| Compound | Space group | Theory | Energy of formation [eV per atom] |
|---|---|---|---|
| Au2 C1 | P6_3/mmc | PBEsol | 1.38 |
| B1 Cs1 O3 Rb2 | Pmmn | r2SCAN | -2.03 |
| Cu2MgSnTe4 | I-4 | r2SCAN+rVV10 | -0.35 |
| Ag3 Fe1 Pd6 | P2_1/m | r2SCAN | -0.10 |